PBEsol+DMFT gives tetragonal NiSiP2 (space group P-4m2) ((001)-plane biaxial strain: +1%, cell clamped out of plane) an electronic heat capacity coefficient γ of 5.164 mJ/(mol K²).

PBEsol+DMFT gives a (0001)-oriented film of Y4Ru2Ag (thickness: approx. 8 Å, indexing: ordered cell, substitution: La for outermost Y) an electronic heat capacity coefficient γ of 7.735 mJ/(mol K²).